Simulation summary

With r2SCAN+rVV10, we obtain for TlBeCrTe3 (P2_1/m) a magnitude of the Cr spin magnetic moment with spin-orbit coupling of 3.19 μ_B.

With r2SCAN meta-GGA, we obtain for La4RuSn (C2/c) a ρ of 6.77 g cm⁻³.

Calculations on Ni6CuB2 (Immm) with r2SCAN meta-GGA yield a dNN(B–B) of 1.84 Å, a Ni–B nearest-neighbor distance of 2.00 Å, a Cu–B nearest-neighbor distance of 2.30 Å and a Ni–Cu nearest-neighbor distance of 2.32 Å.

Calculations on the (101) facet of LaPd2GeSb (P4/nmm) with r2SCAN meta-GGA yield an E_surf of 1.1 J/m^2.